DFT results

formula	symmetry	system	theory	remark	result
In$_2$B$_3$As$_4$Sb	Cm, #8	-	MACE-MPA-0 (machine-learned potential)	-	volume 19.9 Å³/atom
Co$_3$Cu$_5$	R$\bar{3}$m, #166	-	DFT-r2SCAN	the magnetic order is undecided	largest atomic moment 1.95 μB; magnetisation 0.71 T; size of the spin polarisation at Fermi level 40 %; lead of parallel spins over the best other order 0.0 meV per magnetic atom
Fe$_6$Sc$_2$N	P4/mmm, #123	-	HLE17	-	density of states within about 0.4 eV of the Fermi level 0.591 states/eV per atom; spin polarisation near the Fermi level -74.88 %; largest spin moment on one atom 2.495 μB
Ta$_2$WRh	P4/mmm, #123	-	DFT-r2SCAN	-	unscreened plasma energy of free electrons 5.02 eV; least unscreened plasma energy over polarisations 4.87 eV; lowest plasmon 22.69 eV; sunlight absorbed by an opaque piece 38 %; daylight through a 10 nm film 13 %; width of hyperbolic range 0.00 eV
SrNiZn$_2$Ga	P4/mmm, #123	-	DFT-r2SCAN	-	interband ε2 (3 eV) 14; interband ε2 (5 eV) 5.2
ScTi$_5$In$_2$	Amm2, #38	-	DFT-r2SCAN	-	mean Bader charge (Sc) 1.26 e; mean Bader charge (Ti) 0.46 e; mean Bader charge (In) -1.78 e
Mn2FeNbO6	R3	-	DFT-HSE06	-	sizes of the largest moments within atomic spheres (Mn) 4.19 μB; sizes of the largest moments within atomic spheres (Fe) 3.94 μB
Ba2AsTaO6	Fm-3m	-	DFT-PBEsol	-	hole mass (harmonic mean over directions) 0.326 m_e; shear modulus (Hill average) 76.44 GPa; Young's modulus (Hill average) 196.6 GPa; median energy of the optical transitions 6.157 eV; Poisson's ratio (Hill average) 0.286
LiBeP	P4/nmm, #129	S$_{P}$	DFT-HSE06	-	transition level above valence band (+1/0) 1.75 eV; transition level below conduction band (+1/0) 0.02 eV
Ir$_3$Si$_5$	P2$_1$/c, #14	In$_{Si}$, atomic position 4e: 0.45, 0.22, 0.31	DD-RSH-CAM	-	transition level above valence band (0/-1) 0.01 eV; transition level below conduction band (0/-1) 1.30 eV
2H-WS$_2$	P6$_3$/mmc, #194	nearest-neighbor Mo$_{W}$–N$_{S}$ pair	DFT-r2SCAN	-	transition level above valence band (0/-1) 0.11 eV
ScMo$_5$	C2/m, #12	under biaxial strain of -1.5% in the (001) plane	DFT-PBEsol	-	lowest optical phonon at the zone centre (negative if imaginary) 150.8 cm⁻¹
YbCuGa3	C2/m	-	DFT-r2SCAN	-	elastic constant (C11) 133 GPa; elastic constant (C12) 63.5 GPa; elastic constant (C13) 59.0 GPa; elastic constant (C22) 135 GPa; elastic constant (C23) 35.8 GPa; elastic constant (C33) 144 GPa
Li$_{16}$Nb$_2$ON$_8$	R$\bar{3}$, #148	-	DFT-r2SCAN	-	mean on site force constant (Li) 82 N/m; mean on site force constant (Nb) 637 N/m; mean on site force constant (O) 136 N/m; mean on site force constant (N) 213 N/m
Hf$_4$Nb$_2$C$_3$P$_3$	C2/c, #15	-	DFT-r2SCAN	-	field gradient Vzz (Nb) 1.13 ×10²¹ V/m²; field gradient's asymmetry (Nb) 0.79; quadrupole coupling size (Nb) 8.74 MHz; highest NQR line (Nb) 1.38 MHz
Fe2W2O9	P21/m	-	DFT-r2SCAN	-	shear modulus 36 GPa; Young's modulus 98 GPa